Within r2SCAN, Ta3Nb4W (P4/mmm) is found to have a niobium electric field gradient (V_zz) of 1.69 ×10²¹ V/m², a niobium electric field gradient (EFG) asymmetry parameter of 0.98, a magnitude of the Nb quadrupole coupling constant of 13.1 MHz, a highest ν_NQR(Nb) of 2.00 MHz, a tungsten electric field gradient (V_zz) of -1.02 ×10²¹ V/m² and a tungsten electric field gradient (EFG) asymmetry parameter of 0.00. Within r2SCAN+rVV10, Ca2LaIr (Cmcm) is found to have a calcium electric field gradient (V_zz) of 0.79 ×10²¹ V/m², a calcium electric field gradient (EFG) asymmetry parameter of 0.54, a magnitude of the Ca quadrupole coupling constant of 0.784 MHz and a highest ν_NQR(Ca) of 0.163 MHz. ZrMn4Si2 (P42/mnm) was studied in r2SCAN, where its zirconium electric field gradient (V_zz) equals -2.92 ×10²¹ V/m², its zirconium electric field gradient (EFG) asymmetry parameter equals 0.17, its magnitude of the Zr quadrupole coupling constant equals 12.4 MHz, its highest ν_NQR(Zr) equals 3.71 MHz, its manganese electric field gradient (V_zz) equals -2.88 ×10²¹ V/m² and its manganese electric field gradient (EFG) asymmetry parameter equals 0.20. Sr2Au6SnSi (Pmmn) was studied in r2SCAN, where its silicon electric field gradient (V_zz) equals -1.06 ×10²¹ V/m². TaRuBe (P-62m) was studied in r2SCAN, where its tantalum electric field gradient (V_zz) equals 13.3 ×10²¹ V/m², its tantalum electric field gradient (EFG) asymmetry parameter equals 0.03, its magnitude of the Ta quadrupole coupling constant equals 1022 MHz, its highest ν_NQR(Ta) equals 219 MHz, its ruthenium electric field gradient (V_zz) equals 8.16 ×10²¹ V/m² and its ruthenium electric field gradient (EFG) asymmetry parameter equals 0.67. RbCdIn2Cl5 (I4/mcm) was studied in r2SCAN+rVV10, where its rubidium electric field gradient (V_zz) equals 0.45 ×10²¹ V/m², its rubidium electric field gradient (EFG) asymmetry parameter equals 0.00, its magnitude of the Rb quadrupole coupling constant equals 1.44 MHz, its highest ν_NQR(Rb) equals 0.721 MHz, its cadmium electric field gradient (V_zz) equals -2.99 ×10²¹ V/m² and its cadmium electric field gradient (EFG) asymmetry parameter equals 0.00. Within r2SCAN+rVV10, C6H8N2OS (P21/c) is found to have an oxygen electric field gradient (V_zz) of -14.8 ×10²¹ V/m², an oxygen electric field gradient (EFG) asymmetry parameter of 0.09, a magnitude of the O quadrupole coupling constant of 9.14 MHz, a highest ν_NQR(O) of 2.74 MHz, a sulfur electric field gradient (V_zz) of 20.4 ×10²¹ V/m² and a sulfur electric field gradient (EFG) asymmetry parameter of 0.66. LiGeVTe3 (P21/m) was studied in r2SCAN+rVV10, where its lithium electric field gradient (V_zz) equals -0.021 ×10²¹ V/m², its lithium electric field gradient (EFG) asymmetry parameter equals 0.99, its magnitude of the Li quadrupole coupling constant equals 0.021 MHz, its highest ν_NQR(Li) equals 0.012 MHz, its germanium electric field gradient (V_zz) equals -6.07 ×10²¹ V/m² and its germanium electric field gradient (EFG) asymmetry parameter equals 0.32. Y2HfIr4Si3 (P-4m2) was studied in r2SCAN, where its yttrium electric field gradient (V_zz) equals 3.87 ×10²¹ V/m², its yttrium electric field gradient (EFG) asymmetry parameter equals 0.09 and its hafnium electric field gradient (EFG) asymmetry parameter equals 0.00. Within r2SCAN, RaC2O4·H2O (C2/m) is found to have a radium electric field gradient (V_zz) of 5.43 ×10²¹ V/m², a radium electric field gradient (EFG) asymmetry parameter of 0.52, a hydrogen electric field gradient (V_zz) of 3.64 ×10²¹ V/m², a hydrogen electric field gradient (EFG) asymmetry parameter of 0.09, a magnitude of the H quadrupole coupling constant of 0.252 MHz and a highest ν_NQR(H) of 0.194 MHz. Within r2SCAN, Y2Ir5AlB2 (P4/mbm) is found to have a boron electric field gradient (V_zz) of 0.19 ×10²¹ V/m² and a boron electric field gradient (EFG) asymmetry parameter of 0.93. Within r2SCAN+U, LiCu(SO4)(OH) (P21/m) is found to have a lithium electric field gradient (V_zz) of -0.133 ×10²¹ V/m², a lithium electric field gradient (EFG) asymmetry parameter of 0.80, a magnitude of the Li quadrupole coupling constant of 0.128 MHz, a highest ν_NQR(Li) of 0.071 MHz, a copper electric field gradient (V_zz) of -16.5 ×10²¹ V/m² and a copper electric field gradient (EFG) asymmetry parameter of 0.47.